Q: What does r2SCAN+rVV10 give for C10H7Br3N2O (space group P-1)?
A: The nearest-neighbour bond length d(C–H) is 1.08 Å, the nearest-neighbour bond length d(O–N) is 1.26 Å, the nearest-neighbour bond length d(C–N) is 1.32 Å, the closest C–C contact distance is 1.37 Å and the nearest-neighbour bond length d(C–Br) is 1.90 Å.

Task: estimate the r2SCAN+rVV10 result for monoclinic La3CsCCl6 (space group No. 12).
Answer: energy above hull (E_hull) 0.0 meV atom⁻¹, energy of cohesion 4.99 eV/atom and ρ 3.96 g/cm³

Q: What does GGA-PBEsol give for Sn-site vanadium in Ruddlesden-Popper barium orthostannate (1 in 5)?
A: The net spin magnetisation per cell is 1 μB and the maximum spin magnetic moment on a single atom is 0.799 μB.

Task: estimate the r2SCAN+rVV10 result for monoclinic AlKRb2O3 (space group No. 12).
Answer: calculated band gap 3.5 eV